First-principles data

We ran r2SCAN+D4 on hauerite (MnS2) in Pa-3 and found that its conventional cell volume (12 atoms) is 218.6 Å³.
We ran PET-OMat-S (machine-learned potential) on TaPtAl2 in I4/mmm and found that its conventional cell volume is 127.6 Å³ and its number of formula units Z is 2.
We ran PBEsol on InCu3O2 in P2 and found that its conventional cell volume is 181.0 Å³ and its number of atoms in the cell is 12.
When Sc4Ir2Cu in R-3m is calculated with PBEsol, the conventional cell volume (hexagonal axes, 21 atoms) is 382.4 Å³ and the volume per atom is 18.21 Å³.
We ran PBEsol on Ag2CdSiSeTe3 in P1 and found that its conventional cell volume (Z = 2) is 464.9 Å³ and its volume per atom is 29.06 Å³.
When Sr5GeAs2 in I4/mmm is calculated with r2SCAN, the conventional cell volume (Z = 2) is 637.3 Å³.
We ran PET-OMat-S (machine-learned potential) on Ti2Rh3Cu in P-3m1 and found that its conventional cell volume (12 atoms) is 171.0 Å³ and its volume per atom is 14.25 Å³.
When HfCuZn in P-6m2 is calculated with PET-OMat-S (machine-learned potential), the conventional cell volume is 47.69 Å³ and the number of atoms in the cell is 3.
When Ir3Hg2Zn in P4/mmm is calculated with r2SCAN, the conventional cell volume (Z = 1) is 95.16 Å³.
We ran r2SCAN on WNb2 in P-3m1 and found that its conventional cell volume is 51.40 Å³, its number of formula units Z is 1 and its volume per atom is 17.13 Å³.
When Ba2Rh12Sb7 in P-6 is calculated with r2SCAN, the conventional cell volume is 399.4 Å³ and the number of atoms in the cell is 21.
When ferroelectric sodium nitrite is calculated with MACE-MPA-0+D3(BJ) (machine-learned potential), the conventional cell volume is 106.6 Å³, the number of atoms in the cell is 8 and the volume per atom is 13.33 Å³.
We ran MACE-MPA-0 (machine-learned potential) on BiSeCl in Pnma and found that its conventional cell volume is 398.4 Å³ and its number of formula units Z is 4.
We ran r2SCAN on CaYO(BO3) in Pnma and found that its conventional cell volume (Z = 4) is 359.0 Å³ and its volume per atom is 12.82 Å³.
When MgAg2SiSe4 in I-42m is calculated with PBEsol, the conventional cell volume (16 atoms) is 393.1 Å³.
We ran r2SCAN+U on Rb2MnP2O7 in Cm and found that its conventional cell volume (24 atoms) is 439.9 Å³.
We ran r2SCAN+SOC on SrPtSn in P4/nmm and found that its conventional cell volume is 161.9 Å³, its number of formula units Z is 2 and its volume per atom is 26.98 Å³.
We ran r2SCAN+rVV10 on AgBiOTe in P4/nmm and found that its conventional cell volume (Z = 2) is 166.9 Å³.
When SrCa4Ag2 in P2_1/m is calculated with PET-OMat-S (machine-learned potential), the conventional cell volume (Z = 2) is 485.6 Å³.
We ran r2SCAN on CdIn2GeSb3As in Cm and found that its conventional cell volume is 506.9 Å³, its number of atoms in the cell is 16 and its volume per atom is 31.68 Å³.
When HfTa3O6 in R-3 is calculated with PET-OMat-S (machine-learned potential), the conventional cell volume (hexagonal axes, Z = 6) is 850.9 Å³.
We ran WC on KAuH3 in I4/mmm and found that its conventional cell volume is 267.8 Å³ and its number of formula units Z is 4.
We ran SG4 on In4NPAs2 in I-4 and found that its conventional cell volume (16 atoms) is 377.3 Å³.
We ran Stillinger-Weber (force field) on cubic cadmium(II) telluride and found that its conventional cell volume (Z = 4) is 271.8 Å³.
When Hf5Ge2B8 in P-6m2 is calculated with PBEsol, the conventional cell volume (Z = 1) is 173.2 Å³.
We ran PBEsol on In4O4SeS in P-6m2 and found that its conventional cell volume is 151.2 Å³, its number of formula units Z is 1 and its volume per atom is 15.12 Å³.
We ran PET-MAD-S 1.6 (machine-learned potential) on Zn5HgSSe5 in R3 and found that its conventional cell volume (hexagonal axes, Z = 3) is 836.9 Å³.
We ran r2SCAN on Ta2WRh9 in P4/mmm and found that its conventional cell volume (12 atoms) is 171.7 Å³.
When Li2Cr3TeO8 in R-3m is calculated with PET-OMat-S (machine-learned potential), the conventional cell volume (hexagonal axes, 42 atoms) is 477.9 Å³.
We ran PET-OMAD-S (machine-learned potential) on Li2SnS2Se in Cmc2_1 and found that its conventional cell volume (Z = 4) is 548.9 Å³ and its volume per atom is 22.87 Å³.
We ran LDA on TaVPt2Al2 in P-4m2 and found that its conventional cell volume (Z = 1) is 101.9 Å³.
When Hf2Nb5 in R-3m is calculated with SG4, the conventional cell volume (hexagonal axes, 21 atoms) is 388.5 Å³.